First-principles data

Within DD-r2SCANH with spin-orbit coupling, corundum-type Mg4Ta2O9 is found to have a calculated band gap of 7.29 eV. Within r2SCAN+rVV10 with HSE06 band edges, O on P's site in In2AsP (P-4m2) (in the growth that favours it most) is found to have a formation energy with Fermi level in mid gap of 1.51 eV. FeNiRh (#44) was studied in DFT-r2SCAN, where its states at the Fermi level equals 0.71 per eV per atom. Within r2SCAN+rVV10, the (110) facet of CsAsTe (#114) is found to have a surface ionization energy of 4.10 eV. Within DFT-r2SCAN, PuPO (#63) is found to have a net magnetic moment of 1.57 μB per atom. Within r2SCAN+rVV10, Ca3BiP (#12) is found to have a field gradient Vzz (Bi) of -8.19 ×10²¹ V/m², a field gradient's asymmetry (Bi) of 0.77, a quadrupole coupling size (Bi) of 83.6 MHz, a highest NQR line (Bi) of 13.2 MHz, a field gradient Vzz (P) of 4.08 ×10²¹ V/m² and a field gradient's asymmetry (P) of 0.10. Rh2FeAl (#123) was studied in DFT-r2SCAN, where its volume equals 13.3 Å³ per atom. Within DFT-r2SCAN, Hf5ZrRu6 (#65) is found to have a states at Fermi level with spin-orbit coupling of 0.16 per eV per atom and a cohesive energy with spin-orbit coupling of 6.87 eV/atom. Ca2Ag3InGa4 (#115) was studied in DFT-r2SCAN, where its shear modulus equals 21.3 GPa, its Young's modulus equals 57.7 GPa, its Poisson ratio equals 0.35, its density equals 6.28 g/cm³, its hydrostatic bulk modulus equals 64.2 GPa and its universal anisotropy index equals 0.16. Within DFT-r2SCAN, ZrAgAl (#74) is found to have a formation energy of -0.34 eV per atom. K2LiPaTe4 (#10) was studied in DFT-HSE06, where its calculated band gap equals 1.67 eV. Measurements on CoAs3 (Im-3) find a density of 6.73 g/cm³ (skutterudite). skutterudite CoAs3 (Im-3) was studied in DFT-r2SCAN, where its density equals 6.83 g/cm³, its energy above competing phases equals -77 meV/atom and its cohesive energy equals 3.62 eV/atom. Na(110) deposited on Nb2O5(111) was studied in r2SCAN+rVV10 with HSE06 band edges (remark: this method failed a lab check: a barrier's change between two metals on one substrate), where its electron barrier equals 0.271 eV and its hole barrier equals 3.84 eV. Ti4NbAl (#63) was studied in DFT-r2SCAN, where its electrons per atom (filled shells, Ti 3d) equals 3.0, its band centre from the Fermi level (filled shells, Ti 3d) equals -1.33 eV, its electrons per atom (filled shells, Nb 4d) equals 4.4, its band centre from the Fermi level (filled shells, Nb 4d) equals -1.74 eV, its electrons per atom (filled shells, Al 3p) equals 2.6 and its band centre from the Fermi level (filled shells, Al 3p) equals -2.49 eV. Within DFT-HSE06, K4V2O5S2 (#12) is found to have a calculated least direct gap of 2.94 eV and a calculated band gap with spin-orbit coupling of 2.79 eV. Within DFT-r2SCAN, NbCo3B2 (P6/mmm) is found to have a reflectance (450 nm) of 53 %, a reflectance (550 nm) of 59 %, a reflectance (633 nm) of 61 % and a reflectance (650 nm) of 61 %. Within r2SCAN+rVV10, Na3SmBr6 (#148) is found to have an isochoric specific heat at 298 K of 0.347 J/(g K). Within DFT-r2SCAN, MnNiSn (#63) is found to have a shear modulus of 41 GPa and a Young's modulus of 110 GPa. LaIrH6 (#166) (-2.4% biaxial strain in the (11-20) plane) was studied in DFT-r2SCAN, where its volume equals 9.1 Å³ per atom. MgMnCu4Ga2 (#123) was studied in DFT-r2SCAN, where its wavelength (dip in reflectance) equals 530 nm and its reflectance (dip in reflectance) equals 49 %. amorphous Si₂₁.₅Mg₁₅.₉La₃.₃O₅₀.₅N₈.₉ was studied in r2SCAN+rVV10 (remark: a learned potential made the glass), where its electronic dielectric constant equals 2.91 and its static dielectric constant equals 9.47. Within DFT-r2SCAN, NaPd2Si2 (#139) is found to have a net magnetic moment of 0.00 μB per atom. Within r2SCAN shifted to the HSE06 gap, SrTaO2N (strontium tantalum oxynitride) (#7) is found to have a calculated onset above band gap of 0.27 eV, an onset of direct absorption at 10 per μm of 3.15 eV, a direct absorption at 589 nm of 0.00 per μm and an efficiency of an ideal solar cell 0.5 μm thick by direct absorption of 5.9 %. Within PBEsol+DMFT, alpha-diiron trioxide (+2.25% shear strain between [11-20] and [0001]) is found to have a largest lasting moment of a d shell in the paramagnet of 4.714 μB and a largest instantaneous moment of a d shell of 4.740 μB.